Simulation summary

| Crystal | Method | Remark | Result | measured |
|---|---|---|---|---|
| KNbO3/La0.5Bi0.5GaO3 heterojunction, (001) orientation, at the in-plane lattice constant of La0.5Bi0.5GaO3 | a dielectric-dependent hybrid + SOC | this method failed a lab check: barrier for electrons | conduction band discontinuity ΔE_c (positive if higher in La0.5Bi0.5GaO3) 1.738 eV | - |
| InGaAs (In fraction 0.875)/In0.125Al0.875As0.5Sb0.5 heterojunction, (001) orientation, at the in-plane lattice constant of GaSb | HSE06 + SOC | - | conduction band discontinuity ΔE_c (positive if higher in In0.125Al0.875As0.5Sb0.5) 1.17 eV; valence band discontinuity ΔE_v (positive if higher in In0.875Ga0.125As) 0.00308 eV; calculated bandgap of In0.875Ga0.125As 0.218 eV; calculated bandgap of In0.125Al0.875As0.5Sb0.5 1.39 eV | - |
| SiGe (Ge fraction 0.90625)/Si0.09375Ge0.84375Sn0.0625 heterojunction, (001) orientation, at the in-plane lattice constant of Si0.75Ge0.25 | HSE06 + SOC | - | conduction band discontinuity ΔE_c (positive if higher in Si0.09375Ge0.84375Sn0.0625) -0.0466 eV; valence band discontinuity ΔE_v (positive if higher in Si0.09375Ge0.90625) -0.133 eV; calculated bandgap of Si0.09375Ge0.90625 0.634 eV; calculated bandgap of Si0.09375Ge0.84375Sn0.0625 0.454 eV | - |
| In0.5Al0.5As0.9375Sb0.0625/In0.5Al0.5As0.75Sb0.25 heterojunction, (001) orientation, at the in-plane lattice constant of InP | HSE06 + SOC | - | conduction band discontinuity ΔE_c (positive if higher in In0.5Al0.5As0.75Sb0.25) 0.112 eV; valence band discontinuity ΔE_v (positive if higher in In0.5Al0.5As0.9375Sb0.0625) -0.256 eV; calculated bandgap of In0.5Al0.5As0.9375Sb0.0625 1.27 eV; calculated bandgap of In0.5Al0.5As0.75Sb0.25 1.12 eV | - |
| Cd0.8125Mg0.1875S0.375Se0.625/Zn0.375Cd0.625Se on ZnTe(110) | HSE06 + SOC | - | conduction band discontinuity ΔE_c (positive if higher in Zn0.375Cd0.625Se) -0.095 eV; valence band discontinuity ΔE_v (positive if higher in Cd0.8125Mg0.1875S0.375Se0.625) -0.299 eV; calculated bandgap of Cd0.8125Mg0.1875S0.375Se0.625 1.815 eV; calculated bandgap of Zn0.375Cd0.625Se 1.422 eV | - |
| InAs0.6875Sb0.3125/Al0.8125Ga0.1875Sb on InAs0.6875Sb0.3125(001) | HSE06 + SOC | - | conduction band discontinuity ΔE_c (positive if higher in Al0.8125Ga0.1875Sb) 1.287 eV; calculated bandgap of Al0.8125Ga0.1875Sb 1.315 eV | - |
| CdS/ZnCdSe (Zn fraction 0.375) heterojunction, (001) orientation, at the in-plane lattice constant of InP | HSE06 + SOC | - | conduction band discontinuity ΔE_c (positive if higher in Zn0.375Cd0.625Se) 0.107 eV; valence band discontinuity ΔE_v (positive if higher in CdS) -0.581 eV; calculated bandgap of CdS 2.092 eV; calculated bandgap of Zn0.375Cd0.625Se 1.618 eV | - |
| InAsP (P fraction 0.625)/InAsP (P fraction 0.875) heterojunction, (001) orientation, at the in-plane lattice constant of InP | HSE06 + SOC | - | conduction band discontinuity ΔE_c (positive if higher in InAs0.125P0.875) 0.115 eV; valence band discontinuity ΔE_v (positive if higher in InAs0.375P0.625) 0.163 eV; calculated bandgap of InAs0.375P0.625 0.956 eV; calculated bandgap of InAs0.125P0.875 1.234 eV | - |
| In0.0625Al0.25Ga0.6875As/In0.25Ga0.75As0.3125P0.6875 on GaAs(001) | HSE06 + SOC | - | conduction band discontinuity ΔE_c (positive if higher in In0.25Ga0.75As0.3125P0.6875) 0.009 eV; valence band discontinuity ΔE_v (positive if higher in In0.0625Al0.25Ga0.6875As) 0.151 eV; calculated bandgap of In0.0625Al0.25Ga0.6875As 1.548 eV; calculated bandgap of In0.25Ga0.75As0.3125P0.6875 1.708 eV | - |
| InPSb (Sb fraction 0.5625)/In0.6875Al0.3125As0.1875Sb0.8125 heterojunction, (001) orientation, at the in-plane lattice constant of InP0.4375Sb0.5625 | HSE06 + SOC | - | conduction band discontinuity ΔE_c (positive if higher in In0.6875Al0.3125As0.1875Sb0.8125) 0.350 eV; valence band discontinuity ΔE_v (positive if higher in InP0.4375Sb0.5625) -0.156 eV; calculated bandgap of InP0.4375Sb0.5625 0.369 eV; calculated bandgap of In0.6875Al0.3125As0.1875Sb0.8125 0.563 eV | - |
| InAs/In0.6875Ga0.3125As0.3125P0.6875 heterojunction, (001) orientation, at the in-plane lattice constant of InP0.9375Sb0.0625 | HSE06 + SOC | - | conduction band discontinuity ΔE_c (positive if higher in In0.6875Ga0.3125As0.3125P0.6875) 0.383 eV; valence band discontinuity ΔE_v (positive if higher in InAs) 0.295 eV; calculated bandgap of InAs 0.325 eV; calculated bandgap of In0.6875Ga0.3125As0.3125P0.6875 1.00 eV | - |
| KNbO3/SrSnO3 heterojunction, (001) orientation, at the in-plane lattice constant of KNbO3 | a dielectric-dependent hybrid + SOC | this method failed a lab check: barrier for electrons | conduction band discontinuity ΔE_c (positive if higher in SrSnO3) 0.934 eV | - |
| GaAs/AlP heterojunction, (001) orientation, at the in-plane lattice constant of GaAs0.0625P0.9375 | HSE06 + SOC | - | conduction band discontinuity ΔE_c (positive if higher in AlP) -0.590 eV; valence band discontinuity ΔE_v (positive if higher in GaAs) 1.34 eV; calculated bandgap of GaAs 1.48 eV; calculated bandgap of AlP 2.23 eV | - |
| HgZnS (Hg fraction 0.4375)/MgSSe (Se fraction 0.75) heterojunction, (001) orientation, at the in-plane lattice constant of ZnSe | HSE06 + SOC | - | conduction band discontinuity ΔE_c (positive if higher in MgS0.25Se0.75) 1.369 eV; calculated bandgap of Hg0.4375Zn0.5625S 1.719 eV; calculated bandgap of MgS0.25Se0.75 3.569 eV | - |
| InAlAs (In fraction 0.125)/InAlP (In fraction 0.375) heterojunction, (001) orientation, at the in-plane lattice constant of GaAs | HSE06 + SOC | - | conduction band discontinuity ΔE_c (positive if higher in In0.375Al0.625P) -0.117 eV; valence band discontinuity ΔE_v (positive if higher in In0.125Al0.875As) 0.389 eV; calculated bandgap of In0.125Al0.875As 1.869 eV; calculated bandgap of In0.375Al0.625P 2.141 eV | - |
| ZnCdS (Zn fraction 0.5)/Ge heterojunction, (110) orientation, at the in-plane lattice constant of Ge | HSE06 + SOC | this method failed a lab check: barrier for electrons | conduction band discontinuity ΔE_c (positive if higher in Ge) 0.208 eV | - |
| GaAs/ZnSe heterojunction, (110) orientation, at the in-plane lattice constant of GaAs | HSE06 + SOC | this method failed a lab check: barrier for electrons | conduction band discontinuity ΔE_c (positive if higher in ZnSe) 0.068 eV | the interface of GaAs with ZnSe: conduction band offset = 0.05 eV (in size, crystalline ZnSe on GaAs(100), photoemission) |
| SrHfO3/Ba0.5Pb0.5Hf0.75Ti0.25O3 heterojunction, (001) orientation, at the in-plane lattice constant of KNbO3 | a dielectric-dependent hybrid + SOC | this method failed a lab check: barrier for electrons | conduction band discontinuity ΔE_c (positive if higher in Ba0.5Pb0.5Hf0.75Ti0.25O3) -1.50 eV | - |
| GaAsSb (Sb fraction 0.4375)/CdSSe (Se fraction 0.3125) heterojunction, (110) orientation, at the in-plane lattice constant of GaP0.375Sb0.625 | HSE06 + SOC | this method failed a lab check: barrier for electrons | conduction band discontinuity ΔE_c (positive if higher in CdS0.6875Se0.3125) -0.436 eV | - |
| Zn0.625Cd0.375S0.6875Se0.125Te0.1875/Zn0.3125Mg0.6875S0.625Se0.375 heterojunction, (110) orientation, at the in-plane lattice constant of GaAs | HSE06 + SOC | - | conduction band discontinuity ΔE_c (positive if higher in Zn0.3125Mg0.6875S0.625Se0.375) 0.585 eV; valence band discontinuity ΔE_v (positive if higher in Zn0.625Cd0.375S0.6875Se0.125Te0.1875) 0.954 eV; calculated bandgap of Zn0.625Cd0.375S0.6875Se0.125Te0.1875 1.97 eV; calculated bandgap of Zn0.3125Mg0.6875S0.625Se0.375 3.51 eV | - |
| Al0.6875Ga0.3125Sb/AlSb on InAs(001) | HSE06 + SOC | - | conduction band discontinuity ΔE_c (positive if higher in AlSb) -0.0247 eV; valence band discontinuity ΔE_v (positive if higher in Al0.6875Ga0.3125Sb) 0.146 eV; calculated bandgap of Al0.6875Ga0.3125Sb 1.30 eV; calculated bandgap of AlSb 1.42 eV | - |
| Ge/Al0.5625Ga0.4375As0.75P0.25 on Ge(110) | HSE06 + SOC | this method failed a lab check: barrier for electrons | conduction band discontinuity ΔE_c (positive if higher in Al0.5625Ga0.4375As0.75P0.25) 0.202 eV | - |
| InGaAs (In fraction 0.5625)/In0.3125Al0.25Ga0.4375As heterojunction, (001) orientation, at the in-plane lattice constant of In0.625Al0.375As | HSE06 + SOC | - | conduction band discontinuity ΔE_c (positive if higher in In0.3125Al0.25Ga0.4375As) 0.329 eV; valence band discontinuity ΔE_v (positive if higher in In0.5625Ga0.4375As) 0.0483 eV; calculated bandgap of In0.5625Ga0.4375As 0.540 eV; calculated bandgap of In0.3125Al0.25Ga0.4375As 0.917 eV | - |
| InAs/CdSe heterojunction, (110) orientation, at the in-plane lattice constant of InAs | HSE06 + SOC | this method failed a lab check: barrier for electrons | conduction band discontinuity ΔE_c (positive if higher in CdSe) 0.282 eV | - |